Compound, Symmetry, Method, Mean atomic volume [A^3/atom]
Gd3SiSe2, "Immm, #71", r2SCAN+rVV10, 24.9
ZrAlCN, "R3m, #160", OFR2, 10.9